Calculated properties

| Formula | Symmetry | Theory | Result |
|---|---|---|---|
| Y$_{3}$PdCu$_{2}$ | P4/mmm | r2SCAN | cell volume (6 atoms) 126.1 Å³ |
| CrNi$_{31}$ | I4/mmm | r2SCAN | cell volume 678.4 Å³; number of atoms in the cell 64 |
| HfAuZn2 | Immm | r2SCAN | cell volume 129.6 Å³; number of formula units Z 2 |
| Sr$_{3}$SiCl$_{2}$ | Immm | PET-MAD-S 1.6 (machine-learned potential) | cell volume (12 atoms) 377.2 Å³ |
| TiTaCo$_{6}$ | P4/mmm | PET-OMat-S (machine-learned potential) | cell volume 93.77 Å³; number of formula units Z 1; volume per atom 11.72 Å³ |
| Ca$_{2}$Hf$_{5}$O$_{12}$ | P1 | PBE | cell volume (Z = 1) 242.2 Å³; volume per atom 12.75 Å³ |
| keatite (SiO$_{2}$) | P4$_{3}$2$_{1}$2 | MACE-MPA-0 (machine-learned potential) | cell volume (36 atoms) 522.1 Å³ |
| SrHOBr | P6$_{3}$mc | LAK | cell volume 163.2 Å³; number of atoms in the cell 8 |
| V$_{6}$Mo$_{3}$MnCr$_{2}$ | Cmmm | HISS | cell volume (Z = 2) 308.7 Å³ |
| Mg$_{8}$PdIn$_{2}$ | Immm | r2SCAN | cell volume (22 atoms) 470.4 Å³ |
| CuFeSn$_{2}$O$_{6}$ | R3 | rigid-ion Morse (force field) | cell volume (hexagonal axes, Z = 3) 324.0 Å³ |
| C$_{4}$H$_{5}$NO$_{4}$S | P-1 | MACE-MPA-0+D3(BJ) (machine-learned potential) | cell volume 321.8 Å³; number of formula units Z 2 |
| Na$_{2}$LuF$_{6}$ | P1 | r2SCAN | cell volume (9 atoms) 106.7 Å³ |
| BaNi$_{2}$Ge | Cmcm | r2SCAN | cell volume (16 atoms) 334.1 Å³ |
| Sr$_{4}$As$_{3}$PF$_{4}$ | Cm | r2SCAN | cell volume (24 atoms) 488.6 Å³ |
| BaPd$_{2}$Zn$_{5}$ | Immm | r2SCAN | cell volume (Z = 2) 310.6 Å³ |